Calculations on 1T-HfTe2 with r2SCAN+rVV10 yield a plasma frequency along a of 1.37 eV, a plasma frequency along b of 1.37 eV, a plasma frequency along c of 0.51 eV and a highest plasma frequency of any direction of 1.37 eV.